Computed values

- Y2Ru5B4 (space group Fmmm): r²SCAN single-crystal elastic constant C11 316 GPa, single-crystal elastic constant C12 160 GPa, single-crystal elastic constant C13 92.7 GPa, single-crystal elastic constant C22 279 GPa, single-crystal elastic constant C23 166 GPa, single-crystal elastic constant C33 344 GPa
- Ca8As5I (space group I-4): r2SCAN+rVV10 single-crystal elastic constant C11 92.5 GPa, single-crystal elastic constant C12 21.7 GPa, single-crystal elastic constant C13 20.0 GPa, single-crystal elastic constant C33 102 GPa, single-crystal elastic constant C44 26.9 GPa, single-crystal elastic constant C66 22.2 GPa
- YScNi2Si4 (space group Amm2): r²SCAN single-crystal elastic constant C11 234 GPa, single-crystal elastic constant C12 70.4 GPa, single-crystal elastic constant C13 124 GPa, single-crystal elastic constant C22 194 GPa, single-crystal elastic constant C23 101 GPa, single-crystal elastic constant C33 211 GPa
- BaSr2GaO4F (space group I4/mcm): r²SCAN single-crystal elastic constant C11 158 GPa, single-crystal elastic constant C12 57.7 GPa, single-crystal elastic constant C13 60.4 GPa, single-crystal elastic constant C33 197 GPa, single-crystal elastic constant C44 63.8 GPa, single-crystal elastic constant C66 54.2 GPa
- SrSnS3 (space group R-3): r2SCAN+rVV10 single-crystal elastic constant C15 8.9 GPa
- Cu4Zn (space group I4/m): r²SCAN single-crystal elastic constant C11 207 GPa, single-crystal elastic constant C12 114 GPa, single-crystal elastic constant C13 135 GPa, single-crystal elastic constant C33 185 GPa, single-crystal elastic constant C44 83.6 GPa, single-crystal elastic constant C66 63.8 GPa
- LiTaIrGa (space group F-43m): r²SCAN single-crystal elastic constant C11 263 GPa, single-crystal elastic constant C12 159 GPa, single-crystal elastic constant C44 140 GPa
- C10H24BrN2NaO5 (space group C2): r2SCAN+rVV10 and r2SCAN single-crystal elastic constant C46 -0.6 GPa
- BaMg4In2 (space group R-3m): r²SCAN single-crystal elastic constant C11 74.6 GPa, single-crystal elastic constant C12 25.1 GPa, single-crystal elastic constant C13 16.1 GPa, single-crystal elastic constant C33 56.5 GPa, single-crystal elastic constant C44 17.3 GPa, single-crystal elastic constant C14 12.6 GPa
- GaPSe2S2 (space group P1): r2SCAN+rVV10 single-crystal elastic constant C24 -4.5 GPa, single-crystal elastic constant C25 -0.7 GPa, single-crystal elastic constant C26 1.8 GPa, single-crystal elastic constant C34 -0.6 GPa, single-crystal elastic constant C35 -4.1 GPa, single-crystal elastic constant C36 -0.2 GPa
- Y2MgIr4Si3 (space group P-4m2): r²SCAN single-crystal elastic constant C11 223 GPa, single-crystal elastic constant C12 167 GPa, single-crystal elastic constant C13 134 GPa, single-crystal elastic constant C33 224 GPa, single-crystal elastic constant C44 56.5 GPa, single-crystal elastic constant C66 85.5 GPa
- Sc6O5N (space group C2/m): r²SCAN single-crystal elastic constant C46 26.2 GPa
- Li7Sn2 (space group Cmmm): r²SCAN single-crystal elastic constant C44 11.9 GPa, single-crystal elastic constant C55 34.3 GPa, single-crystal elastic constant C66 39.7 GPa
- Ca5Pd2Ga (space group I4/mcm): r²SCAN single-crystal elastic constant C11 58.4 GPa, single-crystal elastic constant C12 33.2 GPa, single-crystal elastic constant C13 27.7 GPa, single-crystal elastic constant C33 55.4 GPa, single-crystal elastic constant C44 23.9 GPa, single-crystal elastic constant C66 28.4 GPa
- Ba2NdSbO6 (space group Fm-3m): r²SCAN single-crystal elastic constant C11 278 GPa, single-crystal elastic constant C12 66.7 GPa, single-crystal elastic constant C44 52.5 GPa
- Ca3SnSi2O9 (space group P2_1/c): r²SCAN single-crystal elastic constant C44 62.1 GPa, single-crystal elastic constant C55 61.6 GPa, single-crystal elastic constant C66 61.3 GPa, single-crystal elastic constant C15 14.9 GPa, single-crystal elastic constant C25 -5.2 GPa, single-crystal elastic constant C35 1.1 GPa